Simulation summary

C12H26Cl2N2O2 (space group P-1) by r2SCAN+rVV10 => hole effective mass at 16 degrees from the direction perpendicular to the bc plane 3.7 m₀, hole effective mass at 10° from the b axis 11 m₀, hole effective mass m$_{h}$* at 3° from the (001) normal 30 m₀
Rb$_{2}$AmCl$_{6}$ (space group No. 87) by r2SCAN+rVV10 => basal-plane hole effective mass 6.9 m₀, hole eff. mass (c direction) 1.5 m₀